Simulation summary

BaCoP2O7 (P-1), at 600 K | r²SCAN+U | cubic forces at classical thermal displacements percent of harmonic: 19 | four phonon percent of heat carrying phonons scattering: 24 | tunnelling percent of conductivity: 34
Zn2SnTe4 (P-42m), at 300 K | r²SCAN+rVV10 | cubic forces at classical thermal displacements percent of harmonic: 20 | four phonon percent of heat carrying phonons scattering: 10 | tunnelling percent of conductivity: 1
MgHg2CdSe4 (I-42m), at 300 K | r²SCAN+rVV10 | cubic forces at classical thermal displacements percent of harmonic: 26 | four phonon percent of heat carrying phonons scattering: 44 | tunnelling percent of conductivity: 21
La2ScGaO6 (P21/c), at 600 K | r²SCAN | cubic forces at classical thermal displacements percent of harmonic: 20 | four phonon percent of heat carrying phonons scattering: 10 | tunnelling percent of conductivity: 27